Calculated properties

MgAl2O4 in Cmcm, Al on Mg's site, in the growth that favours it most
functional: r2SCAN with HSE06 band edges
E_f(q = +1, E_F = E_VBM): -3.19 eV
E_f(q = -1, E_F = E_VBM): 9.51 eV

YPd₃(100) [Pm3̄m]/Cs₂S₃(110) [Cmc2₁]
functional: r2SCAN+rVV10
remark: this method failed a lab check: work of separation
work of separation: 1.15 J m⁻²

Nd4O4Se3 in Amm2
functional: r2SCAN + spin-orbit coupling
undoped electrical conductivity over relaxation time at 900 K: 0.00047 ×10¹⁸ per Ω m s

Y₃MgAg₄ in P4/mmm
functional: DFT (r2SCAN)
average net Bader charge per Y atom: 1.60 e
average net Bader charge per Mg atom: 1.46 e
average net Bader charge per Ag atom: -1.57 e

CsDyGeBr₆ in P312
functional: r2SCAN+rVV10
formation enthalpy: -1.59 eV/atom

chalcopyrite AgAlTe₂, Al 2p, reference: aluminium, in space group 225
functional: DFT (r2SCAN)
binding energy below the valence band edge: 73.51 eV
chemical shift of the core level: 0.81 eV
core-level shift in the initial-state approximation: 0.26 eV
final-state contribution to the core-level shift: 0.55 eV

LaY7O12 in C2/c
functional: DFT (r2SCAN)
axial thermal expansivity (1/a)(da/dT) at 300 K: 6.4 ppm/°C
b-axis CTE at 300 K: 6.3 ppm/°C
c-axis CTE at 300 K: 6.7 ppm/°C

Mg₂YCu₂ in I4/mmm, at the lattice parameters of Mg₂YPd₂
functional: DFT (PBEsol)
density of states within about 0.2 eV of the Fermi energy: 0.579 states/eV per atom

Cu₂HgSiSe₂S₂ in Fmm2, F_S
functional: r2SCAN with HSE06 band edges
(+1/-1) transition level above the valence band: 1.09 eV
(+1/-1) transition level below the conduction band: 0.22 eV

Ge₂Te₃ in P3̄1m
functional: hybrid DFT (HSE06)
calculated E_g: 0.00 eV

CuZnSb₂ in Amm2
functional: DFT (r2SCAN)
unscreened Drude plasma energy: 6.87 eV
unscreened plasma energy (minimum over polarisation directions): 2.12 eV
first (lowest) plasmon energy: 14.51 eV
localised surface plasmon Q factor (−ε_1/ε_2) for 633 nm light: 0.49
solar absorptance α_s (opaque): 36 %

Mg4HgS2Te3 in Cm
functional: DFT (r2SCAN)
atomic volume: 29.3 Å3/atom